{"compound": "LaZrTaO6", "space_group": "P-31c", "method": "DD-r2SCANH", "calculated direct gap Eg,dir [eV]": 6.953}
{"compound": "Rb2KAsBr6", "space_group": "Fm-3m", "method": "r²SCAN", "E_form [eV per atom]": -1.36}